First-principles data

formula & space group & method & Mg-site V$_{zz}$ [×10²¹ V/m²] & magnesium electric field gradient (EFG) asymmetry parameter & magnitude of the Mg quadrupole coupling constant [MHz] & maximum magnesium nuclear quadrupole resonance (NQR) frequency [MHz] \\
\hline
YSc$_{2}$MgPd$_{4}$ & R$\bar{3}$m & r2SCAN & -0.38 & 0.00 & 1.85 & 0.555 \\